DFT results

1. SrHfAu2Ga2 (P-6m2): r2SCAN ρλ along the c-axis 27.18 10⁻¹⁶ Ω m²
2. ordered Ta1.5Nb0.5W (P4/mmm): r2SCAN ρλ along the c-axis 11.71 10⁻¹⁶ Ω m²
3. TiMoNi2Zn2 (P-3m1): r2SCAN ρλ along the c-axis 19.70 10⁻¹⁶ Ω m²
4. RuIrNiAl3 (P3m1), cell parameters taken from RuCoNiAl3: r2SCAN ρλ along the c-axis 15.23 10⁻¹⁶ Ω m²
5. LaPdZn2Si (I4mm): r2SCAN ρλ along the c-axis 14.43 10⁻¹⁶ Ω m²
6. Zr2CuSn (P4/mmm), on the lattice of Ti2CuSn: r2SCAN ρλ along the c-axis 12.53 10⁻¹⁶ Ω m²
7. W2AlSi3 (P4mm): r2SCAN ρλ along the c-axis 43.55 10⁻¹⁶ Ω m²
8. TiAg (P-6m2), 1 + 1 superlattice: r2SCAN ρλ along the c-axis 8.791 10⁻¹⁶ Ω m²
9. Sc2HfCdC (P4/mmm), cell parameters taken from Sc2HfInC: PBEsol ρλ along the c-axis 32.94 10⁻¹⁶ Ω m²
10. YRh2B2C (I4/mmm): PBEsol ρλ along the c-axis 13.85 10⁻¹⁶ Ω m²
11. BaPtSn3 (I4mm): r2SCAN ρλ along the c-axis 26.30 10⁻¹⁶ Ω m²
12. AuB4 (R-3m): r2SCAN ρλ along the c-axis 11.60 10⁻¹⁶ Ω m²